DFT results

- In4 Mg4 Sr1 (space group #137): r²SCAN mean Bader basin volume V_Bader of Sr 23.8 Å3, mean Bader basin volume V_Bader of Mg 9.1 Å3, mean Bader basin volume V_Bader of In 44.9 Å3
- N4 O1 Sr8 (space group #216): r2SCAN+rVV10 mean Bader basin volume V_Bader of Sr 23.5 Å3, mean Bader basin volume V_Bader of O 26.0 Å3, mean Bader basin volume V_Bader of N 22.9 Å3
- Ga5 Mg5 Zn2 (space group #12): r²SCAN mean Bader basin volume V_Bader of Mg 7.0 Å3, mean Bader basin volume V_Bader of Zn 21.3 Å3, mean Bader basin volume V_Bader of Ga 28.6 Å3
- In1 S1 Sc3 (space group #221): r²SCAN mean Bader basin volume V_Bader of Sc 13.6 Å3, mean Bader basin volume V_Bader of In 44.7 Å3, mean Bader basin volume V_Bader of S 25.3 Å3
- Ba3Sr4In (space group P4/mmm): r²SCAN mean Bader basin volume V_Bader of Ba 55.7 Å3, mean Bader basin volume V_Bader of Sr 51.3 Å3, mean Bader basin volume V_Bader of In 60.1 Å3
- portlandite Ca(OH)₂: r2SCAN+rVV10 mean Bader basin volume V_Bader of Ca 12.0 Å3, mean Bader basin volume V_Bader of O 17.7 Å3, mean Bader basin volume V_Bader of H 2.5 Å3
- Co1 Fr3 H6 (space group #225): r²SCAN mean Bader basin volume V_Bader of Fr 38.9 Å3, mean Bader basin volume V_Bader of Co 12.2 Å3, mean Bader basin volume V_Bader of H 10.1 Å3
- Ba1 Pt2 S3 (space group #92): r²SCAN mean Bader basin volume V_Bader of Ba 28.2 Å3, mean Bader basin volume V_Bader of Pt 22.5 Å3, mean Bader basin volume V_Bader of S 23.5 Å3
- Cu2 O5 Tm2 (space group #33): r2SCAN+U mean Bader basin volume V_Bader of Tm 12.2 Å3, mean Bader basin volume V_Bader of Cu 11.0 Å3, mean Bader basin volume V_Bader of O 13.2 Å3
- Al1 Co5 Sc4 (space group #123): r²SCAN mean Bader basin volume V_Bader of Sc 10.5 Å3, mean Bader basin volume V_Bader of Co 19.3 Å3, mean Bader basin volume V_Bader of Al 8.1 Å3
- Ag4 P10 Sn1 (space group #160): r²SCAN mean Bader basin volume V_Bader of Ag 20.9 Å3, mean Bader basin volume V_Bader of Sn 22.2 Å3, mean Bader basin volume V_Bader of P 19.8 Å3
- Al1 Ba2 Cr2 F11 (space group #145): r2SCAN+U mean Bader basin volume V_Bader of Ba 23.8 Å3, mean Bader basin volume V_Bader of Al 3.0 Å3, mean Bader basin volume V_Bader of Cr 11.1 Å3, mean Bader basin volume V_Bader of F 13.8 Å3
- Cu1 Ga1 Ti1 Zr1 (space group #216): r²SCAN mean Bader basin volume V_Bader of Zr 15.4 Å3, mean Bader basin volume V_Bader of Ti 12.4 Å3, mean Bader basin volume V_Bader of Cu 17.6 Å3, mean Bader basin volume V_Bader of Ga 21.0 Å3
- F4 O5 Tc2 (space group #14): r2SCAN+rVV10 mean Bader basin volume V_Bader of Tc 9.4 Å3, mean Bader basin volume V_Bader of O 15.9 Å3, mean Bader basin volume V_Bader of F 13.5 Å3
- Cu1 Sb2 Ti5 (space group #140): r²SCAN mean Bader basin volume V_Bader of Ti 12.7 Å3, mean Bader basin volume V_Bader of Cu 18.8 Å3, mean Bader basin volume V_Bader of Sb 28.4 Å3
- C₁₅H₉F₅N₂O₂SSe (space group #2): r2SCAN+rVV10 mean Bader basin volume V_Bader of F 14.2 Å3
- Cu1 Ge1 Nb1 (space group #139): r²SCAN mean Bader basin volume V_Bader of Nb 15.2 Å3, mean Bader basin volume V_Bader of Cu 12.0 Å3, mean Bader basin volume V_Bader of Ge 17.0 Å3
- Ta4RuRh5 (space group P-1): r²SCAN mean Bader basin volume V_Bader of Ta 13.2 Å3, mean Bader basin volume V_Bader of Ru 16.8 Å3, mean Bader basin volume V_Bader of Rh 16.8 Å3
- C18H16Cl2N4O2S2 (space group P-1): r2SCAN+rVV10 mean Bader basin volume V_Bader of C 9.3 Å3, mean Bader basin volume V_Bader of H 5.1 Å3, mean Bader basin volume V_Bader of O 16.6 Å3, mean Bader basin volume V_Bader of N 13.4 Å3, mean Bader basin volume V_Bader of S 29.2 Å3, mean Bader basin volume V_Bader of Cl 29.6 Å3
- C₃₀H₂₆Co₃O₁₆ (space group #2): r2SCAN+rVV10 mean Bader basin volume V_Bader of Co 9.2 Å3, mean Bader basin volume V_Bader of H 4.7 Å3, mean Bader basin volume V_Bader of C 10.0 Å3, mean Bader basin volume V_Bader of O 15.1 Å3
- Pd7Au2 (space group P-31m): r²SCAN mean Bader basin volume V_Bader of Pd 15.1 Å3, mean Bader basin volume V_Bader of Au 16.9 Å3
- K1 O6 Pu1 Sr2 (space group #14): r2SCAN+U mean Bader basin volume V_Bader of K 18.3 Å3, mean Bader basin volume V_Bader of Sr 17.7 Å3, mean Bader basin volume V_Bader of Pu 12.9 Å3, mean Bader basin volume V_Bader of O 16.1 Å3
- CoV3O8 (space group P1): r2SCAN+U mean Bader basin volume V_Bader of Co 9.1 Å3, mean Bader basin volume V_Bader of V 6.7 Å3, mean Bader basin volume V_Bader of O 13.4 Å3
- C2 O6 Pt1 Rb2 (space group #12): r²SCAN mean Bader basin volume V_Bader of Rb 26.0 Å3, mean Bader basin volume V_Bader of Pt 22.3 Å3, mean Bader basin volume V_Bader of C 3.1 Å3, mean Bader basin volume V_Bader of O 15.0 Å3
- LaRh3Pt2 (space group P6/mmm): r²SCAN mean Bader basin volume V_Bader of La 19.7 Å3, mean Bader basin volume V_Bader of Rh 17.0 Å3, mean Bader basin volume V_Bader of Pt 18.2 Å3
- Cl6 F1 K3 Mg2 (space group #139): r2SCAN+rVV10 mean Bader basin volume V_Bader of K 21.3 Å3, mean Bader basin volume V_Bader of Mg 5.2 Å3, mean Bader basin volume V_Bader of Cl 32.2 Å3, mean Bader basin volume V_Bader of F 15.8 Å3
- Ba1 La3 Ru1 (space group #38): r²SCAN mean Bader basin volume V_Bader of Ba 40.1 Å3, mean Bader basin volume V_Bader of La 40.4 Å3, mean Bader basin volume V_Bader of Ru 34.1 Å3
- C₁₈H₁₅IO (space group #4): r2SCAN+rVV10 mean Bader basin volume V_Bader of C 10.5 Å3, mean Bader basin volume V_Bader of H 6.6 Å3, mean Bader basin volume V_Bader of O 12.8 Å3, mean Bader basin volume V_Bader of I 44.7 Å3
- B3 Ni1 W3 (space group #63): r²SCAN mean Bader basin volume V_Bader of W 12.7 Å3, mean Bader basin volume V_Bader of Ni 9.8 Å3, mean Bader basin volume V_Bader of B 8.0 Å3
- O10 Tl1 V4 (space group #2): r2SCAN+U mean Bader basin volume V_Bader of Tl 28.6 Å3, mean Bader basin volume V_Bader of V 6.8 Å3, mean Bader basin volume V_Bader of O 14.3 Å3
- Ni2 Sc5 Te2 (space group #62): r²SCAN mean Bader basin volume V_Bader of Sc 13.2 Å3, mean Bader basin volume V_Bader of Ni 23.7 Å3, mean Bader basin volume V_Bader of Te 37.5 Å3
- O4 Pt1 (space group #12): r2SCAN+rVV10 mean Bader basin volume V_Bader of Pt 13.7 Å3, mean Bader basin volume V_Bader of O 13.0 Å3